First-principles data

PBEsol+DMFT predicts that cubic Ni3Si (Fm-3m) (at the lattice parameters of Fe3Si) has an electronic specific heat coefficient of 8.752 mJ/(mol K²).
PBEsol+DMFT predicts that CoPtSe4 (P2/c) has an electronic specific heat coefficient of 4.032 mJ/(mol K²).
PBEsol+DMFT gives orthorhombic ZrNi6Pt2 (Immm) an electronic specific heat coefficient of 44.622 mJ/(mol K²).
PBEsol+DMFT predicts that Pd3WSe5 (R3) has an electronic specific heat coefficient of 7.632 mJ/(mol K²).
PBEsol+DMFT predicts that rhombohedral Mo2O3 (R-3c) (-1% [11-20] uniaxial strain) has an electronic specific heat coefficient of 1.015 mJ/(mol K²).
PBEsol+DMFT gives orthorhombic CoNiSi2 (Pmm2) ((1+1) SL) an electronic specific heat coefficient of 5.496 mJ/(mol K²).
PBEsol+DMFT gives rhombohedral SrNbSb2 (R-3m) an electronic specific heat coefficient of 11.484 mJ/(mol K²).
PBEsol+DMFT gives TiNb3S4Se4 (P3m1) (at 4.5 GPa) an electronic specific heat coefficient of 25.19 mJ/(mol K²).
PBEsol+DMFT gives tetragonal CoPt2 (I41/amd) an electronic specific heat coefficient of 53.61 mJ/(mol K²).
PBEsol+DMFT gives Ca2PdInN (P4/mmm) an electronic specific heat coefficient of 5.490 mJ/(mol K²).
PBEsol+DMFT predicts that D022 NbAl3 (I4/mmm) (+1.5% shear strain between [100] and [001]) has an electronic specific heat coefficient of 1.544 mJ/(mol K²).
PBEsol+DMFT gives D019 Ti3Ga (P63/mmc) an electronic specific heat coefficient of 9.244 mJ/(mol K²).